crystal; symmetry; functional; remark; M_tot per f.u. [μ_B]
Na3Eu2(BO3)3; Amm2; r²SCAN; -; 0.00
Be2GeSiBN5; C2, monoclinic; r²SCAN; -; 0.00
CuGaGeTe4; I-4, tetragonal; r2SCAN+rVV10; -; 0.00
Mn3Ge; Pm-3m, cubic; MS2; other calculations of this phase find no net moment; 6.04
Y5Ga3; P63/mcm, hexagonal; r2SCAN+rVV10; -; 0.91
NaYMgWO6; P21, monoclinic; r²SCAN; -; 0.00
B2 YIr; -; BLYP; -; 0.00
CeRhIn5; P4/mmm, tetragonal; BLYP; -; 1.09
NiCr3(SO4)6; R3; r2SCAN+U; -; 6.00
Mn2Ru(CN)6 (manganese(II) hexacyanoruthenate(II)); P-31m, trigonal; r²SCAN; -; 0.00
CsGaI4 (cesium tetraiodogallate); I222, orthorhombic; r2SCAN+rVV10; -; 0.00
Fe4W2O9; C2/c; r2SCAN+U; -; 0.00
Ag2BeSiTe4; I-4, tetragonal; r2SCAN+rVV10; -; 0.00
Ba2MgO3; C2/c, monoclinic; r²SCAN; -; 0.00
ScZrCuZn; P4mm; HSE; -; 1.30
SrPb2In2O8; P21/m, monoclinic; r²SCAN; -; 0.00
(NH4)2ReF6; P-3m1; r2SCAN+rVV10; -; 0.00
Cu5FeO4; Aea2, orthorhombic; PBE+U; -; 0.00
C2H2N6; P21/c, monoclinic; r2SCAN+rVV10; -; 0.00
FePd3Pt4; C2/m, monoclinic; r²SCAN; -; 5.96
Y2Ir5B4; Fmmm, orthorhombic; r²SCAN; -; 0.00
Ba3Fe2O7; Cmcm, orthorhombic; r2SCAN+U; the magnetic order is undecided; 8.00
NbMo2Co2B5; Cmcm; r²SCAN; -; 0.00
Ba3CeInS6; R-3c; r2SCAN+rVV10; -; 0.00
Be4Si2CN4; I-4m2; r2SCAN+rVV10; -; 0.00
Mg5Si3As6Te2; I-43m, cubic; HSE; -; 0.00
MnN2Se2; P-3m1, trigonal; DFT-LDA; another spin order may be lower; 2.78
perovskite rubidium cobalt fluoride; -; revTPSS; in its own antiferromagnetic order; 0.00
LiMgTcSi; P4/nmm, tetragonal; r²SCAN; the magnetic order is undecided; 0.00
CrSeBr (chromium selenide bromide); P3m1, trigonal; rMS-RPBEl; -; 3.0
MgTaCo2; Fm-3m, cubic; MN12-SX; other calculations of this phase find no net moment; 1.0
TiMnRuAl; F-43m; r2SCAN+rVV10; -; 0.00